Task: estimate the r2SCAN+rVV10 result for GaHf4C2 [Cmcm].
Answer: magnetic moment 0.00 μB per formula unit

Q: What does MS1 give for NiCo [Pm-3m]?
A: The total spin moment is 2.58 μB per formula unit.

Q: What does r2SCAN+rVV10 give for Bi3Al5O12 [Ia-3d]?
A: The total spin moment is 0.00 μB per formula unit.

Task: estimate the DFT (r2SCAN) result for Al2EuH8 [I-4].
Answer: total magnetic moment 7.00 μB per formula unit

Q: What does DFT (r2SCAN) give for Co3Al4 [R-3m]?
A: The magnetic moment is 0.00 μB/formula unit.

Task: estimate the DFT (r2SCAN) result for Al5NiMg [P4mm].
Answer: total spin moment 0.00 μB per formula unit

Task: estimate the hybrid DFT (HSE06) result for PbGeO3 [P4mm].
Answer: total magnetic moment 0.00 μB per formula unit

Task: estimate the r2SCAN+U result for LiFe2F6 [C2].
Answer: magnetic moment 1.00 μB/formula unit

Task: estimate the DFT (r2SCAN) result for W2V2Ba6O17 [R-3m].
Answer: magnetic moment per formula unit 0.00 μB

Task: estimate the r2SCAN+U result for Mo2NpLi2O10 [P-1].
Answer: net moment 1.00 μB/formula unit

Q: What does DFT (PBE) give for Ga10FeY3 [Pmmm]?
A: The total spin moment per formula unit is 0.00 μB.

Q: What does DFT (r2SCAN) give for Bi3Mg5Ca [C2/c]?
A: The magnetic moment is 0.00 μB per formula unit.

Q: What does BEEF-vdW give for Sc2MnS2Se2 [P1] (remark: another spin order may be lower)?
A: The total magnetic moment is 5.00 μB/formula unit.

Q: What does HSE06+D3 give for PoTe2 [P-3m1]?
A: The total magnetic moment is 0.00 μB per formula unit.

Q: What does rev-vdW-DF2 give for Zr2NBr2 [P-3m1]?
A: The magnetic moment per formula unit is 0.00 μB.

Task: estimate the DFT (r2SCAN) result for Au2Sc5 [Ibam].
Answer: magnetic moment 1.03 μB per formula unit